Compound & Theory & Remark & Refractive index at 1550 nm \\
\hline
amorphous germanium-tellurium-selenium (13 at.% Ge, 36 at.% Te and 51 at.% Se) & r²SCAN with HSE06's shift & a learned potential made the glass & 3.185 \\
amorphous germanium-tellurium-selenium (20 at.% Ge, 74 at.% Te and 6 at.% Se) & r²SCAN with HSE06's shift & a learned potential made the glass & 4.124 \\
amorphous silicon-tellurium (13 at.% Si and 87 at.% Te) & r²SCAN with HSE06's shift & a learned potential made the glass & 4.371 \\
amorphous Si36Se33Te31 & r²SCAN with HSE06's shift & a learned potential made the glass & 2.471 \\
amorphous Ge27Ga14Si13Te46 & r²SCAN with HSE06's shift & a learned potential made the glass & 4.033 \\
amorphous indium-silicon-tellurium (17 at.% In, 29 at.% Si and 54 at.% Te) & r²SCAN with HSE06's shift & a learned potential made the glass & 3.496 \\
amorphous silicon-tellurium-sulfur (43 at.% Si, 32 at.% Te and 25 at.% S) & r²SCAN with HSE06's shift & a learned potential made the glass & 2.571 \\
amorphous antimony-tellurium (52 at.% Sb and 48 at.% Te) & r²SCAN with HSE06's shift & a learned potential made the glass & 5.627 \\
amorphous Ge20Sb12Se68 & r²SCAN with HSE06's shift & a learned potential made the glass & 2.673 \\
amorphous germanium-tellurium-selenium (31 at.% Ge, 25 at.% Te and 44 at.% Se) & r²SCAN with HSE06's shift & a learned potential made the glass & 3.052 \\
amorphous As31Si11Se31S27 & r²SCAN with HSE06's shift & a learned potential made the glass & 2.459 \\
amorphous germanium-antimony-selenium (38 at.% Ge, 26 at.% Sb and 36 at.% Se) & r²SCAN with HSE06's shift & a learned potential made the glass & 4.469 \\
amorphous germanium-silicon-tellurium (26 at.% Ge, 39 at.% Si and 35 at.% Te) & r²SCAN with HSE06's shift & a learned potential made the glass & 4.084 \\